Simulation summary

| formula | symmetry | system | theory | remark | result |
|---|---|---|---|---|---|
| monoclinic VLaN$_{2}$ | C2 | - | DFT-r2SCAN | - | resistivity times mean free path along worst axis 138 ×10⁻¹⁶ Ω m² |
| monoclinic GaNiLa | P2$_{1}$/c | (001) surface plane, LaGa-terminated, with Ni beneath | DFT-r2SCAN | - | surface energy 1.35 J/m² |
| a-InGaZnO$_{4}$ | - | rhenium substitutional on indium ($\mathrm{Re_{In}}$) | DFT-HSE06 | this method missed its lab check; a learned potential made the glass; often inside a band | standard deviation over sites of the vertical level above valence band (charge +3 to +2) 0.17 eV |
| monoclinic SnThLi$_{2}$S$_{4}$ | P2/m | - | DFT-r2SCAN | - | electron mass (at 3° from [101]) 0.63 m_e; electron mass (along b) 0.80 m_e; electron mass (at 2° from [10−1]) 4.8 m_e |